tetragonal Mn9PtNi2 (No. 123) by PBEsol (remark: not the ground state) → volume of the unit cell 133.7 Å³, number of formula units Z 1
rhombohedral Mo5Al2C2N (No. 166) by PBEsol → unit cell volume (hexagonal axes, 30 atoms) 374.9 Å³